We ran HSEsol on NbRu2Zn [Fm-3m] and found that its unit cell volume is 225.0 Å³, its number of atoms in the cell is 16 and its volume per atom is 14.06 Å³.

When α-Cr is calculated with r2SCAN, the unit cell volume is 22.40 Å³ and the number of atoms in the cell is 2.

When CdNiO2 [Pmmm] is calculated with PBEsol, the unit cell volume (Z = 1) is 44.30 Å³.

When HfNb2 [Cmmm] is calculated with PET-MAD-S 1.6 (machine-learned potential), the unit cell volume is 233.4 Å³ and the number of atoms in the cell is 12.

We ran PET-OMAD-S (machine-learned potential) on CaSn [Cmcm] and found that its unit cell volume is 234.4 Å³, its number of atoms in the cell is 8 and its volume per atom is 29.30 Å³.

When LiIn [Pm-3m] is calculated with revPBE, the unit cell volume is 40.96 Å³ and the number of atoms in the cell is 2.

We ran HSE06 on MgHgIrCu3 [R3m] and found that its unit cell volume (hexagonal axes) is 271.2 Å³, its number of atoms in the cell is 18 and its volume per atom is 15.07 Å³.

When full-Heusler LiIrGa2 is calculated with PET-MAD-S 1.6 (machine-learned potential), the unit cell volume is 220.1 Å³ and the number of atoms in the cell is 16.